First-principles data

TaPt (Pm-3m) | r²SCAN | cell volume V 33.70 Å³ | number of formula units Z 1
tetragonal RuCuZn (No. 129) | r²SCAN | conventional cell volume (6 atoms) 77.04 Å³ | volume per atom 12.84 Å³
trigonal InGa$_3$NSb$_3$ (No. 156) | DFT-LDA | unit cell volume 199.1 Å³ | number of formula units Z 1 | volume per atom 24.88 Å³
CrNiP (P-62m) | GGA-PBEsol | cell volume V (Z = 3) 98.00 Å³